According to PBE, Ta3Mn3B2C [P-62m] has a V/N of 10.9 Å³/atom.